First-principles data

* Zr₂SnTiTe₈ [C2/m]: DFT (LDA) (remark: doubtful: it includes the strain energy of another functional's geometry) E_form -0.59 eV/atom
* TeS [P1], holes: HSE06 + SOC thermoelectric power at 600 K and a carrier density of 1e+18 cm⁻³ 613 μV K⁻¹, thermoelectric power at 600 K and a carrier density of 1e+19 cm⁻³ 417 μV K⁻¹, thermoelectric power at 600 K and a carrier density of 1e+20 cm⁻³ 236 μV K⁻¹, thermoelectric power at 600 K and a carrier density of 1e+21 cm⁻³ 89 μV K⁻¹
* LaErO₃ [P3m1]: DFT-r2SCAN (remark: 4f moments left out) total magnetic moment per atom 0.00 μB/atom
* Ga₂Al₄P₃Sb₃ [P3m1]: DFT-PBEsol softest optical mode frequency at q = 0 (negative if unstable) 33.79 cm^-1, mean phonon thermal conductivity κph at a temperature of 300 K 13.98 W m⁻¹ K⁻¹, lattice thermal conductivity κ⊥ (normal to c) at 300 K 17.05 W m⁻¹ K⁻¹, mean phonon thermal conductivity κph at 300 K, excluding phonon-isotope scattering 14.16 W m⁻¹ K⁻¹
* tetragonal Bi₂O₂Se (103)/rhombohedral NaInSe₂ (101̄4) heterointerface: r2SCAN+rVV10 with HSE06 band edges valence band lineup (Bi₂O₂Se measured from NaInSe₂) 0.127 eV
* Zr₃Fe₈Ga [P3m1]: r2SCAN + SOC net spin magnetization 1.03 T
* Ba₂HgS₃ [Pnma]: r2SCAN+rVV10 specific heat capacity at constant volume cV (T = 298 K) 0.250 kJ/(kg K)
* SrPtO₃ [Cmcm]: DFT-HSE06 softest optical mode frequency at q = 0 (negative if unstable) 106.9 cm^-1